Calculations on LiAg3Ge2O6 [P21] with SevenNet-0 (machine-learned potential) yield a unit-cell volume of 339.3 Å³ and a number of atoms in the cell of 24.